Crystal, Symmetry, Theory, Remark, Result
cesium cobalt fluoride Cs₂CoF₄, I4/mmm, r2SCAN+U shifted to the HSE06 gap, -, refractive index extrapolated to infinite wavelength 1.56; high-frequency dielectric constant 2.44; index of refraction at 589 nm 1.57; birefringence in the long-wavelength limit 0.003; 589 nm birefringence 0.003; Abbe no. 75
Sr2CeThP4, P2/m, r2SCAN+rVV10 shifted to the HSE06 gap, -, refractive index extrapolated to infinite wavelength 3.49; high-frequency dielectric constant 12.2; index of refraction at 589 nm 3.09; birefringence in the long-wavelength limit 0.387; 589 nm birefringence 0.130; threshold energy for direct absorption of 1 per micrometer 1.14 eV
catamarcaite (Cu₆GeS₈W), -, r2SCAN shifted to the HSE06 gap, -, refractive index extrapolated to infinite wavelength 2.68; high-frequency dielectric constant 7.21; index of refraction at 589 nm 3.10; birefringence in the long-wavelength limit 0.015; 589 nm birefringence 0.018; threshold energy for direct absorption of 1 per micrometer 2.10 eV
lead gadolinium copper selenide PbGdCuSe₃, Cmcm, r2SCAN+rVV10 shifted to the HSE06 gap, -, refractive index extrapolated to infinite wavelength 3.07; high-frequency dielectric constant 9.42; index of refraction at 589 nm 3.55; birefringence in the long-wavelength limit 0.178; 589 nm birefringence 0.346; threshold energy for direct absorption of 1 per micrometer 2.18 eV
Ca₂O₆SrTe, R-3, r2SCAN shifted to the HSE06 gap, -, refractive index extrapolated to infinite wavelength 1.79; high-frequency dielectric constant 3.21; index of refraction at 589 nm 1.81; birefringence in the long-wavelength limit 0.008; 589 nm birefringence 0.008; Abbe no. 49
iron palladium oxide Fe₂PdO₅, C2/c, r2SCAN+U shifted to the HSE06 gap, -, refractive index extrapolated to infinite wavelength 2.72; high-frequency dielectric constant 7.38; index of refraction at 589 nm 3.10; birefringence in the long-wavelength limit 0.190; 589 nm birefringence 0.336; threshold energy for direct absorption of 1 per micrometer 2.10 eV
B₂Na₃O₆Pr, P2₁/c, r2SCAN shifted to the HSE06 gap, -, refractive index extrapolated to infinite wavelength 1.64; high-frequency dielectric constant 2.70; index of refraction at 589 nm 1.66; birefringence in the long-wavelength limit 0.022; 589 nm birefringence 0.023; Abbe no. 54
hafnium platinum aluminum antimonide Hf₂Pt₂AlSb, I-42d, r2SCAN shifted to the HSE06 gap, -, refractive index extrapolated to infinite wavelength 3.83; high-frequency dielectric constant 14.7; index of refraction at 589 nm 4.94; birefringence in the long-wavelength limit 0.022; 589 nm birefringence 0.011; threshold energy for direct absorption of 1 per micrometer 1.68 eV
Cs2TlI3, Immm, r2SCAN+rVV10 shifted to the HSE06 gap, -, refractive index extrapolated to infinite wavelength 1.89; high-frequency dielectric constant 3.56; index of refraction at 589 nm 1.96; birefringence in the long-wavelength limit 0.018; 589 nm birefringence 0.024; Abbe no. 17
strontium manganese copper antimonide Sr₃Mn₂Cu₂Sb₄, P-3m1, r2SCAN+rVV10 shifted to the HSE06 gap, -, refractive index extrapolated to infinite wavelength 3.27; high-frequency dielectric constant 10.7; index of refraction at 589 nm 4.30; birefringence in the long-wavelength limit 0.199; 589 nm birefringence 0.142; threshold energy for direct absorption of 1 per micrometer 1.58 eV
potassium silver vanadium sulfide K₂AgVS₄, Fddd, r2SCAN+rVV10 shifted to the HSE06 gap, -, refractive index extrapolated to infinite wavelength 2.29; high-frequency dielectric constant 5.25; index of refraction at 589 nm 2.55; birefringence in the long-wavelength limit 0.148; 589 nm birefringence 0.181; threshold energy for direct absorption of 1 per micrometer 2.44 eV
Fe₂Mn₃O₂₄P₆W, P1, r2SCAN+U shifted to the HSE06 gap, -, refractive index extrapolated to infinite wavelength 1.96; high-frequency dielectric constant 3.83; index of refraction at 589 nm 1.76; birefringence in the long-wavelength limit 0.180; 589 nm birefringence 0.430; threshold energy for direct absorption of 1 per micrometer 1.63 eV
lithium thallium molybdenum bromide LiTlMoBr₆, P-3, r2SCAN+U+rVV10 shifted to the HSE06 gap, -, refractive index extrapolated to infinite wavelength 2.52; high-frequency dielectric constant 6.36; index of refraction at 589 nm 2.30; birefringence in the long-wavelength limit 0.154; 589 nm birefringence 0.358; threshold energy for direct absorption of 1 per micrometer 0.94 eV
barium aluminum arsenide Ba₃Al₂As₄, Pnma, r2SCAN+rVV10 shifted to the HSE06 gap, -, refractive index extrapolated to infinite wavelength 2.92; high-frequency dielectric constant 8.53; index of refraction at 589 nm 3.43; birefringence in the long-wavelength limit 0.092; 589 nm birefringence 0.093; threshold energy for direct absorption of 1 per micrometer 1.92 eV
GeNa₅P₃, P2₁/c, r2SCAN shifted to the HSE06 gap, -, refractive index extrapolated to infinite wavelength 2.62; high-frequency dielectric constant 6.89; index of refraction at 589 nm 3.12; birefringence in the long-wavelength limit 0.069; 589 nm birefringence 0.172; threshold energy for direct absorption of 1 per micrometer 1.96 eV
C11H5N3O4, P-1, r2SCAN+rVV10 shifted to the HSE06 gap, -, refractive index extrapolated to infinite wavelength 1.97; high-frequency dielectric constant 3.88; index of refraction at 589 nm 2.24; birefringence in the long-wavelength limit 0.746; 589 nm birefringence 1.177; threshold energy for direct absorption of 1 per micrometer 2.41 eV
C₁₁H₁₂ClO₄P, P-1, r2SCAN+rVV10 shifted to the HSE06 gap, -, refractive index extrapolated to infinite wavelength 1.75; high-frequency dielectric constant 3.05; index of refraction at 589 nm 1.80; birefringence in the long-wavelength limit 0.347; 589 nm birefringence 0.414; Abbe no. 19
rubidium iron chloride Rb₃Fe₂Cl₉, P-3m1, r2SCAN+U+rVV10 shifted to the HSE06 gap, -, refractive index extrapolated to infinite wavelength 1.91; high-frequency dielectric constant 3.64; index of refraction at 589 nm 2.02; birefringence in the long-wavelength limit 0.017; 589 nm birefringence 0.028; Abbe no. 8.4
cesium diuranate, C2/m, r2SCAN shifted to the HSE06 gap+SOC, -, refractive index extrapolated to infinite wavelength 1.88; high-frequency dielectric constant 3.53; index of refraction at 589 nm 1.93; birefringence in the long-wavelength limit 0.097; 589 nm birefringence 0.099; Abbe no. 21
Ba₂ErO₆Sb, Fm-3m, r2SCAN shifted to the HSE06 gap, 4f levels left out, refractive index extrapolated to infinite wavelength 1.93; high-frequency dielectric constant 3.73; index of refraction at 589 nm 1.96; Abbe no. 47; threshold energy for direct absorption of 1 per micrometer 6.09 eV; computed absorption edge offset above E_g 0.53 eV
lead gallium fluoride Pb₅Ga₃F₁₉, I4cm, r2SCAN shifted to the HSE06 gap+SOC, -, refractive index extrapolated to infinite wavelength 1.70; high-frequency dielectric constant 2.89; index of refraction at 589 nm 1.72; birefringence in the long-wavelength limit 0.022; 589 nm birefringence 0.024; Abbe no. 41
Sm3ReO8, P21/c, r2SCAN shifted to the HSE06 gap, -, refractive index extrapolated to infinite wavelength 2.33; high-frequency dielectric constant 5.42; index of refraction at 589 nm 2.46; birefringence in the long-wavelength limit 0.045; 589 nm birefringence 0.055; Abbe no. 11
BaSi2O2N2, Pbcn, r2SCAN shifted to the HSE06 gap, -, refractive index extrapolated to infinite wavelength 1.86; high-frequency dielectric constant 3.44; index of refraction at 589 nm 1.88; birefringence in the long-wavelength limit 0.034; 589 nm birefringence 0.035; Abbe no. 53
FNb₃O₇, Pnma, r2SCAN shifted to the HSE06 gap, -, refractive index extrapolated to infinite wavelength 2.12; high-frequency dielectric constant 4.49; index of refraction at 589 nm 2.19; birefringence in the long-wavelength limit 0.063; 589 nm birefringence 0.080; Abbe no. 20